Q: What does r2SCAN give for Ni2Tc2O7 (I41/amd)?
A: The total spin moment is 0.00 μB per formula unit.